Calculated properties

Zr4PTe5 (C2/m) was studied in r2SCAN+rVV10, where its Fermi-level DOS including spin-orbit effects equals 0.32 per eV per atom.
Ba$_{2}$Pt$_{6}$AlP (R$\bar{3}$m) was studied in DFT (r2SCAN), where its Fermi-level DOS including spin-orbit effects equals 0.40 per eV per atom.
Mg3Au4Sn (Im-3m) was studied in DFT (r2SCAN), where its Fermi-level DOS including spin-orbit effects equals 0.31 per eV per atom.
Within DFT (r2SCAN), Ba$_{3}$Bi$_{4}$O$_{12}$ (Im$\bar{3}$m) is found to have a Fermi-level DOS including spin-orbit effects of 0.08 per eV per atom.
HfZrP2 (P-6m2) was studied in DFT (r2SCAN), where its Fermi-level DOS including spin-orbit effects equals 0.29 per eV per atom and its E$_{coh}$ (SOC) equals 6.09 eV per atom.
Within r2SCAN+rVV10, Au$_{2}$HfTe$_{3}$ (P2$_{1}$/m) is found to have a Fermi-level DOS including spin-orbit effects of 0.11 per eV per atom.
Within DFT (r2SCAN), Li$_{4}$Sr$_{2}$PbSn (Pmm2) is found to have a Fermi-level DOS including spin-orbit effects of 0.08 per eV per atom.
Within DFT (r2SCAN), Ca$_{2}$Rh$_{3}$PdSn$_{4}$ (P$\bar{4}$m2) is found to have a Fermi-level DOS including spin-orbit effects of 0.67 per eV per atom.
Ca3Hf2TaN6 (C2/m) was studied in DFT (r2SCAN), where its Fermi-level DOS including spin-orbit effects equals 0.15 per eV per atom and its E$_{coh}$ (SOC) equals 6.24 eV per atom.
EuBi$_{2}$O$_{6}$ (P$\bar{3}$1m) was studied in DFT (r2SCAN), where its Fermi-level DOS including spin-orbit effects equals 0.37 per eV per atom.
InSn$_{5}$ (Cmmm) was studied in DFT (r2SCAN), where its Fermi-level DOS including spin-orbit effects equals 0.54 per eV per atom.
Within DFT (r2SCAN), In$_{3}$Sn (I4/mmm) is found to have a Fermi-level DOS including spin-orbit effects of 0.45 per eV per atom.